Calculated properties

crystal & symmetry & case & functional & remark & result \\
\hline
baddeleyite (ZrO$_2$) & - & fluorine–vacancy defect pair (F$_{O}$–Va$_{O}$) & hybrid DFT (HSE06) & - & complex binding energy (positive if bound) for Fermi level at the host's own trapped hole's level -0.30 eV; complex binding energy (positive if bound) for E$_F$ at midgap -0.30 eV; complex binding energy (positive if bound) for E$_F$ at the CBM 0.32 eV; complex binding energy (positive if bound) for neutral defects 0.40 eV \\
baddeleyite-type HfO$_2$ & - & sulfur–copper defect pair (S$_{O}$–Cu$_{i}$) & DFT (r2SCAN) & S_O–Cu_i(+6) may not be converged; a level of S_O–Cu_i may be missing & complex binding energy (positive if bound) for (S$_{O}$–Cu$_{i}$)$^{••••••}$ from S$_{O}^{••••}$ + Cu$_{i}^{••}$ -1.35 eV \\
4H-SiC & - & carbon–vacancy defect pair (C$_{Si}$–Va$_{Si}$) & DFT (r2SCAN) & C_Si–v_Si can rearrange into a lower defect; v_Si can rearrange into a lower defect & complex binding energy (positive if bound) for (C$_{Si}$–Va$_{Si}$)$^{×}$ from C$_{Si}^{×}$ + Va$_{Si}^{×}$ 0.38 eV; complex binding energy (positive if bound) for (C$_{Si}$–Va$_{Si}$)′ from C$_{Si}^{×}$ + Va$_{Si}$′ 0.27 eV; complex binding energy (positive if bound) for (C$_{Si}$–Va$_{Si}$)′′ from C$_{Si}^{×}$ + Va$_{Si}$′′ 0.29 eV; complex binding energy (positive if bound) for (C$_{Si}$–Va$_{Si}$)′′′ from C$_{Si}^{×}$ + Va$_{Si}$′′′ 0.24 eV \\
diamond cubic Si & Fd-3m & Sn on Si's site next to interstitial Li & DFT (r2SCAN) & - & complex binding energy (positive if bound) for (Sn$_{Si}$–Li$_{i}$)$^{•}$ from Sn$_{Si}^{×}$ + Li$_{i}^{•}$ 0.06 eV \\